* Be₃(PO₄)₂·2H₂O [C2/c]: DFT (r2SCAN) S_vib(50 K) 11 J/(mol K), S_vib(100 K) 44 J/(mol K), S_vib(200 K) 129 J/(mol K), S_vib(298 K) 213 J/(mol K), S_vib(600 K) 428 J/(mol K), S_vib(1000 K) 625 J/(mol K)
* Mg₄V₂O₉ [P3̄c1]: DFT (r2SCAN) S_vib(50 K) 8 J/(mol K), S_vib(100 K) 38 J/(mol K), S_vib(200 K) 134 J/(mol K), S_vib(298 K) 228 J/(mol K), S_vib(600 K) 447 J/(mol K), S_vib(1000 K) 627 J/(mol K)